Simulation summary

Ca2AgZn3 (Cm) | r²SCAN | volume 21.2 Å³ per atom
Nb2 Pt1 S2 Se4 (#12) | r²SCAN+rVV10 | volume 21.5 Å³ per atom
C13H9Cu2IN4 (P21/m) | r²SCAN+rVV10 shifted to the HSE06 gap | theoretical absorption onset relative to the band gap 0.19 eV | direct absorption edge (α = 10 μm⁻¹) 2.84 eV | coefficient of direct absorption for 589 nm light 0.00 per μm | ideal PCE at 0.5 μm absorber thickness (direct transitions only) 10.2 %
HgNbHS2 (P-6m2) | HSE06 | theoretical Eg (direct) 0.53 eV
Ag2 Al1 B1 O4 (#82), hole transport | HSE06 + SOC (remark: The holes are so heavy that they may hop rather than move in bands, which the calculation assumes) | Seebeck coefficient α for a doping density of 1e+18/cm³ at 900 K 891 μV/K | Seebeck coefficient α for a doping density of 1e+19/cm³ at 900 K 693 μV/K | Seebeck coefficient α for a doping density of 1e+20/cm³ at 900 K 494 μV/K | Seebeck coefficient α for a doping density of 1e+21/cm³ at 900 K 295 μV/K
Hg2PuF4 (C2/m) | r²SCAN | magnitude of the Pu spin magnetic moment with spin-orbit coupling 3.56 Bohr magnetons
F6 Mo1 Na1 (#12) | r²SCAN+U and HSE06 (remark: has imaginary modes) | static dielectric constant ε0 4.2
I5 K2 N1 O1 Ru1 (#62) | HSE06 | theoretical energy band gap 2.22 eV
Co1 Ga2 Nb1 (#123) | GGA-PBEsol | theoretical energy band gap 0.00 eV
K1 O9 Sr2 Ta3 (#123) | r²SCAN | plasma energy (minimum over polarisation directions) 4.01 eV | second-highest principal plasma energy divided by the highest 1 | solar absorptivity of a planar surface 40 % | visible light transmittance of a film 10 nm thick 97 % | plasmonic quality factor −ε1/ε2 at 633 nm 2.30 | reflectance at 633 nm 66 %
Sr3WO6 (P21/c), (10-1) surface, ending in O over O, O and Sr, from the bulk band edges | r²SCAN | surface EA 2.43 eV
N1 O1 Ti6 (#148) | LDA | DOS near EF (about ±0.2 eV) 0.655 states/eV per atom
Ga2 In2 Pd3 (#71) | r²SCAN | volume 17.6 Å³ per atom
scheelite-type YVO4 (I41/a), Mn on Y's site | r²SCAN with HSE06 band edges | trap depth Ec − Et (4+/+) 3.80 eV | trap level Et − Ev (+/0) 1.39 eV | trap depth Ec − Et (+/0) 3.01 eV | trap level Et − Ev (0/-) 1.88 eV | trap depth Ec − Et (0/-) 2.52 eV
As16S84 glass | r²SCAN+rVV10 (remark: a learned potential made the glass; this method failed its lab check; its conductivities tend to be low) | κAF(300 K) 0.161 W/(m·K) | coefficient of thermal diffusivity at room temperature 0.120 mm²/s
Br1 Cs1 I1 In1 (#6) | r²SCAN+rVV10 | density of states effective mass for electrons 1.0 mₑ | effective density of states in the conduction band at room temperature 2.6e+19 cm^-3 | energy separation between the two lowest conduction bands 1.45 eV | hole effective mass mp* 0.57 mₑ | hole density-of-states effective mass 0.63 mₑ | effective density of states in the valence band at room temperature 1.2e+19 cm^-3